Computed values

Y4GeTe4 (C2/m, #12), Y-site vacancy (V_Y), Wyckoff position 4i (0.41, 0, 0.09), at the chemical potential limit that most favours the defect / r2SCAN+rVV10 with HSE06 band edges (remark: further charges may be stable) / E_form at the VBM (q = +1): 2.98 eV / E_form at the VBM (q = -1): 3.27 eV / E_form at the VBM (q = -2): 3.38 eV / E_form at the VBM (q = -3): 3.86 eV
4H-SiC (P63mc), Mo on Si's site, site 2a at 0 0 0, in the growth that favours it most / r2SCAN with HSE06 band edges / E_form at the VBM (q = +2): 1.38 eV / E_form at the VBM (q = +1): 2.19 eV / E_form at the VBM (q = 0): 3.56 eV / E_form at the VBM (q = -1): 6.84 eV / E_form at the VBM (q = -2): 10.57 eV